Task: estimate the r²SCAN+U result for MnInPuCl6 (P-31c).
Answer: E_hull 34 meV atom⁻¹ and mass per unit volume 3.70 g cm⁻³

Q: What does r²SCAN+rVV10 give for Gd6IrI10 (P-1)?
A: The E_hull is 0.0 meV atom⁻¹, the cohesive energy (E_coh) is 4.28 eV atom⁻¹, the mass per unit volume is 6.25 g cm⁻³ and the ΔHf (incl. SOC) is -1.452 eV atom⁻¹.

Task: estimate the r2SCAN meta-GGA result for KCO2N6 (P-1).
Answer: E_hull 694 meV atom⁻¹, cohesive energy (E_coh) 4.29 eV atom⁻¹ and mass per unit volume 2.13 g cm⁻³

Task: estimate the r2SCAN meta-GGA result for Sr(BF4)2 (C2/m).
Answer: E_hull 28 meV atom⁻¹, cohesive energy (E_coh) 5.38 eV atom⁻¹ and mass per unit volume 3.33 g cm⁻³

Q: What does r²SCAN+rVV10 give for C13H10Br2FNO (P-1)?
A: The E_hull is 250 meV atom⁻¹, the cohesive energy (E_coh) is 4.99 eV atom⁻¹ and the mass per unit volume is 1.90 g cm⁻³.

Task: estimate the r²SCAN+rVV10 result for BaMnSbF (P4/nmm).
Answer: E_hull 0.0 meV atom⁻¹, cohesive energy (E_coh) 4.44 eV atom⁻¹, mass per unit volume 5.72 g cm⁻³ and ΔHf (incl. SOC) -2.101 eV atom⁻¹

Q: What does r²SCAN+rVV10 give for K2TcCl6 (Fm-3m)?
A: The E_hull is 0.0 meV atom⁻¹, the cohesive energy (E_coh) is 3.53 eV atom⁻¹ and the mass per unit volume is 2.82 g cm⁻³.

Q: What does r2SCAN meta-GGA give for CmPN2 (C2/c)?
A: The E_hull is 41 meV atom⁻¹, the cohesive energy (E_coh) is 5.24 eV atom⁻¹, the mass per unit volume is 7.98 g cm⁻³, the total magnetic moment is 0.00 μB per formula unit and the ΔHf (incl. SOC) is -1.043 eV atom⁻¹.

In the lab, Ca2Fe(PO4)2·2H2O (P-1) shows a density of 3.16 g/cm³ (messelite, measured specific gravity).
Q: What does r²SCAN+U give for messelite (Ca2Fe(PO4)2·2H2O)?
A: The E_hull is 0.0 meV atom⁻¹ and the mass per unit volume is 3.17 g cm⁻³.

Q: What does r²SCAN+U give for Cs3Li2NpBr9 (P-3m1)?
A: The E_hull is 17 meV atom⁻¹ and the mass per unit volume is 4.32 g cm⁻³.

Task: estimate the r²SCAN+rVV10 result for NpF5 (C2/c).
Answer: E_hull 43 meV atom⁻¹, cohesive energy (E_coh) 5.11 eV atom⁻¹, mass per unit volume 5.90 g cm⁻³ and ΔHf (incl. SOC) -3.581 eV atom⁻¹

Q: What does r²SCAN+U give for Rb2Mn3O4 (C2/c)?
A: The E_hull is 0.0 meV atom⁻¹ and the mass per unit volume is 4.47 g cm⁻³.